Computed values

At the HSE06 hybrid DFT level, cubic MgRu₂Ge [Fm3̄m] shows a calculated band-gap energy of 0.00 eV. According to N12-SX, the (110) surface of Cs2LuAgF6 [Fm-3m] (12.9 Å film) has a calculated band-gap energy of 3.93 eV. At the HSE06 hybrid DFT level, the (11-20) surface of CaLaPd4Ga2 [P-6m2] (8.7 Å film) shows a calculated band-gap energy of 0.00 eV. According to HSE06 hybrid DFT, triclinic C₆H₉NO₇S [P1̄] has a calculated band-gap energy of 4.23 eV. At the r2SCAN meta-GGA level, CsCl-type YSb [Pm-3m] shows a calculated band-gap energy of 0.00 eV. According to HSE06 hybrid DFT, rhombohedral CdZnAsI [R3m] has a calculated band-gap energy of 1.06 eV. At the HSE06 hybrid DFT level, Sr3CaCu2Sb2 [P-4m2] shows a calculated band-gap energy of 0.42 eV. According to r²SCAN+D4, orthorhombic BiO(NO₃) [Pcca] has a calculated band-gap energy of 3.08 eV.